According to LDA against the same mixture relaxed again, rhombohedral Sn$_2$Ra$_3$Te$_6$ (space group R$\bar{3}$c, #167) (compare: mixture) has a formation energy with respect to competing phases (LDA) of 71 meV per atom.

At the LDA against the same mixture relaxed again level, monoclinic V$_6$Sc$_9$C$_{14}$ (space group C2/m, #12) (compare: mixture) shows a formation energy with respect to competing phases (LDA) of 15 meV per atom.

According to LDA against the same mixture relaxed again, tetragonal Pt$_4$Ni$_3$ (space group I4/mmm, #139) (compare: mixture) has a formation energy with respect to competing phases (LDA) of 1 meV per atom.